First-principles data

Q: What does r2SCAN+U give for WO2 (P42/mnm)?
A: The colour CIELAB (L*) is 50, the colour CIELAB (a*) is 0.00, the colour CIELAB (b*) is 22 and the colour CIELAB (C*) is 22.

Task: estimate the r2SCAN result for TaMo2Cr (F-43m).
Answer: colour CIELAB (L*) 81, colour CIELAB (a*) 0.00, colour CIELAB (b*) -1 and colour CIELAB (C*) 1

Q: What does r2SCAN give for ZnIn4Ga (I422)?
A: The colour CIELAB (L*) is 96, the colour CIELAB (a*) is 0.00, the colour CIELAB (b*) is 0.00 and the colour CIELAB (C*) is 0.00.

Task: estimate the r2SCAN result for beta-V3S.
Answer: colour CIELAB (L*) 81, colour CIELAB (a*) 0.00, colour CIELAB (b*) 3 and colour CIELAB (C*) 3

Q: What does r2SCAN give for ordered Ag3In0.5Ga0.5 (R-3)?
A: The colour CIELAB (L*) is 89, the colour CIELAB (a*) is 1, the colour CIELAB (b*) is 4 and the colour CIELAB (C*) is 4.

Q: What does r2SCAN give for Zr3Pt2AuZn3 (P-62m)?
A: The colour CIELAB (L*) is 81, the colour CIELAB (a*) is 0.00, the colour CIELAB (b*) is 5 and the colour CIELAB (C*) is 5.

Q: What does r2SCAN give for Sr2Ni2Zn3 (C2/m)?
A: The colour CIELAB (L*) is 78, the colour CIELAB (a*) is 2, the colour CIELAB (b*) is 5 and the colour CIELAB (C*) is 5.

Task: estimate the r2SCAN result for titanium monoaluminide (I4_1/amd).
Answer: colour CIELAB (L*) 79, colour CIELAB (a*) -3, colour CIELAB (b*) 3 and colour CIELAB (C*) 5

Task: estimate the r2SCAN result for Ag3Zn3Al (P6_3/m).
Answer: colour CIELAB (L*) 81, colour CIELAB (a*) -2, colour CIELAB (b*) -6 and colour CIELAB (C*) 7

Q: What does r2SCAN give for La3PdAu3 (Imm2)?
A: The colour CIELAB (L*) is 72, the colour CIELAB (a*) is 6, the colour CIELAB (b*) is 3 and the colour CIELAB (C*) is 7.

Q: What does r2SCAN give for Sc2AgGa2 (C2/m)?
A: The colour CIELAB (L*) is 74, the colour CIELAB (a*) is 0.00, the colour CIELAB (b*) is 6 and the colour CIELAB (C*) is 6.

Task: estimate the r2SCAN result for Sc3Ga4 (I4/mmm).
Answer: colour CIELAB (L*) 74, colour CIELAB (a*) 3, colour CIELAB (b*) -3 and colour CIELAB (C*) 4

Task: estimate the r2SCAN result for Ba2Mg6Ga3 (P-62m).
Answer: colour CIELAB (L*) 76, colour CIELAB (a*) 7, colour CIELAB (b*) -6 and colour CIELAB (C*) 9

Q: What does r2SCAN give for Ir2AgSn4 (R-3m)?
A: The colour CIELAB (L*) is 76, the colour CIELAB (a*) is -1, the colour CIELAB (b*) is 1 and the colour CIELAB (C*) is 2.

Task: estimate the r2SCAN result for gamma-Ni2Zn11.
Answer: colour CIELAB (L*) 85, colour CIELAB (a*) 1, colour CIELAB (b*) 2 and colour CIELAB (C*) 3

Q: What does r2SCAN give for MgZn2In (Amm2)?
A: The colour CIELAB (L*) is 92, the colour CIELAB (a*) is -1, the colour CIELAB (b*) is -1 and the colour CIELAB (C*) is 2.

Task: estimate the r2SCAN result for Nb2RuB2 (P4/mnc).
Answer: colour CIELAB (L*) 77, colour CIELAB (a*) 2, colour CIELAB (b*) 1 and colour CIELAB (C*) 2

Q: What does r2SCAN give for Pd9Al2Sn (P4/mmm)?
A: The colour CIELAB (L*) is 84, the colour CIELAB (a*) is -1, the colour CIELAB (b*) is 2 and the colour CIELAB (C*) is 2.

Q: What does r2SCAN give for NbMoFe4 (F-43m)?
A: The colour CIELAB (L*) is 82, the colour CIELAB (a*) is 0.00, the colour CIELAB (b*) is 1 and the colour CIELAB (C*) is 1.

Task: estimate the r2SCAN result for Y8As4P3S (R-3m).
Answer: colour CIELAB (L*) 66, colour CIELAB (a*) 0.00, colour CIELAB (b*) 2 and colour CIELAB (C*) 2

Task: estimate the r2SCAN result for Cu12ZnGe3 (P4/mmm).
Answer: colour CIELAB (L*) 89, colour CIELAB (a*) 0.00, colour CIELAB (b*) 23 and colour CIELAB (C*) 23

Task: estimate the r2SCAN result for Pd2Au8Sn (C2/m).
Answer: colour CIELAB (L*) 83, colour CIELAB (a*) 0.00, colour CIELAB (b*) 7 and colour CIELAB (C*) 7

Task: estimate the r2SCAN result for Rh2HfIn (Fm-3m).
Answer: colour CIELAB (L*) 69, colour CIELAB (a*) 9, colour CIELAB (b*) -5 and colour CIELAB (C*) 10

Task: estimate the r2SCAN+rVV10 result for CsK2Ag2Cl7 (I4/mmm).
Answer: colour CIELAB (L*) 30, colour CIELAB (a*) 27, colour CIELAB (b*) 29 and colour CIELAB (C*) 39

Q: What does r2SCAN give for HfMn2Al5 (I4/mmm)?
A: The colour CIELAB (L*) is 79, the colour CIELAB (a*) is 1, the colour CIELAB (b*) is 1 and the colour CIELAB (C*) is 1.

Task: estimate the r2SCAN result for Li2RhPtCd2In2 (P-4m2).
Answer: colour CIELAB (L*) 77, colour CIELAB (a*) 8, colour CIELAB (b*) 9 and colour CIELAB (C*) 13

Q: What does r2SCAN give for Ho5Mg24 (I-43m)?
A: The colour CIELAB (L*) is 87, the colour CIELAB (a*) is 4, the colour CIELAB (b*) is 1 and the colour CIELAB (C*) is 4.

Q: What does r2SCAN give for CaNi2Si3 (C2/m)?
A: The colour CIELAB (L*) is 76, the colour CIELAB (a*) is -1, the colour CIELAB (b*) is 4 and the colour CIELAB (C*) is 4.

Task: estimate the r2SCAN result for MgGa6Sn2 (C2/m).
Answer: colour CIELAB (L*) 94, colour CIELAB (a*) 0.00, colour CIELAB (b*) 0.00 and colour CIELAB (C*) 0.00

Q: What does r2SCAN give for Ca3Ni2Ge3 (Cmcm)?
A: The colour CIELAB (L*) is 74, the colour CIELAB (a*) is 1, the colour CIELAB (b*) is 4 and the colour CIELAB (C*) is 4.

Task: estimate the r2SCAN result for SrPd4Ga8 (I4/mmm).
Answer: colour CIELAB (L*) 83, colour CIELAB (a*) -2, colour CIELAB (b*) 1 and colour CIELAB (C*) 2

Task: estimate the r2SCAN result for Sr3Au5 (Cmcm).
Answer: colour CIELAB (L*) 74, colour CIELAB (a*) -6, colour CIELAB (b*) 3 and colour CIELAB (C*) 6